{"compound": "ULa2O6", "space_group": "P-3m1, No. 164", "method": "MS0", "conventional cell volume (Z = 1) [Å³]": 129.7}